Calculated properties

Task: estimate the r²SCAN result for BaMn2Ge2 (I4/mmm).
Answer: permittivity at 633 nm (ε1) 10 and permittivity at 633 nm (ε2) 20

Q: What does r²SCAN give for Au1 N3 Zr4 (P63/mmc, hexagonal)?
A: The permittivity at 633 nm (ε1) is -6.7 and the permittivity at 633 nm (ε2) is 14.

Task: estimate the r²SCAN result for PrTl (Pm-3m).
Answer: permittivity at 633 nm (ε1) -5.1 and permittivity at 633 nm (ε2) 25

Q: What does r²SCAN give for Mg1 N1 Sc3 (Pm-3m, cubic)?
A: The permittivity at 633 nm (ε1) is 5.1 and the permittivity at 633 nm (ε2) is 15.

Q: What does r²SCAN give for ScCrRu4Ga2 (P4/mmm)?
A: The permittivity at 633 nm (ε1) is 3.7 and the permittivity at 633 nm (ε2) is 30.

Task: estimate the r²SCAN result for Mg4 Nb1 Pd5 (P4/mmm, tetragonal).
Answer: permittivity at 633 nm (ε1) -11 and permittivity at 633 nm (ε2) 17

Task: estimate the r²SCAN result for skutterudite LaPt4Ge12.
Answer: permittivity at 633 nm (ε1) 6.2 and permittivity at 633 nm (ε2) 16

Task: estimate the r²SCAN result for Co2PdTe4 (Fd-3m).
Answer: permittivity at 633 nm (ε1) 5.0 and permittivity at 633 nm (ε2) 18

Task: estimate the r²SCAN result for Mg1 Rh4 Si6 (I-42m, tetragonal).
Answer: permittivity at 633 nm (ε1) 10 and permittivity at 633 nm (ε2) 12

Q: What does r²SCAN give for O6 Ru1 Sc1 Sr1 (P312, trigonal)?
A: The permittivity at 633 nm (ε1) is 6.4 and the permittivity at 633 nm (ε2) is 9.0.

Q: What does r²SCAN give for Au5 Ge1 In2 (P1, triclinic)?
A: The permittivity at 633 nm (ε1) is -23 and the permittivity at 633 nm (ε2) is 20.

Q: What does r2SCAN+rVV10 give for Ca1 Sb2 Sn2 (R-3m, rhombohedral)?
A: The permittivity at 633 nm (ε1) is 22 and the permittivity at 633 nm (ε2) is 24.

Q: What does r²SCAN give for PdCu2Ag (P4/mmm)?
A: The permittivity at 633 nm (ε1) is -9.4 and the permittivity at 633 nm (ε2) is 15.

Task: estimate the r²SCAN result for Ge3 La3 Pd2 (Cmcm, orthorhombic).
Answer: permittivity at 633 nm (ε1) 4.3 and permittivity at 633 nm (ε2) 15

Q: What does r²SCAN give for Fe5 Pt4 (I4/mmm, tetragonal)?
A: The permittivity at 633 nm (ε1) is -3.2 and the permittivity at 633 nm (ε2) is 28.

Q: What does r²SCAN give for Hf2Ni2Sb (P4/mbm)?
A: The permittivity at 633 nm (ε1) is 0.95 and the permittivity at 633 nm (ε2) is 23.